Calculated properties

At the r2SCAN+rVV10 level, the 121Sb Mössbauer spectrum of Sc6SnSb5 (C2/m) shows a mean isomer shift against InSb of 1.20 mm/s.
At the r2SCAN+U level, monoclinic SnCoLa$_2$O$_6$ (No. 14) shows a nearest neighbours (Sn–O) of 2.06 Å, a nearest neighbours (Co–O) of 2.12 Å and a nearest neighbours (La–O) of 2.40 Å.
At the r2SCAN level, orthorhombic InNa$_2$O$_2$F (No. 59) shows an electrons per atom (filled shells, In 5s) of 0.6, a band centre from the valence band top (filled shells, In 5s) of -4.40 eV, an electrons per atom (filled shells, In 5p) of 0.8, a band centre from the valence band top (filled shells, In 5p) of -2.63 eV, an electrons per atom (filled shells, O 2p) of 5.1 and a band centre from the valence band top (filled shells, O 2p) of -1.56 eV.
At the r2SCAN level, orthorhombic NaZnMoO$_5$H (No. 62) (remark: without LO-TO splitting) shows a highest zone-center phonon of 3512 cm-1.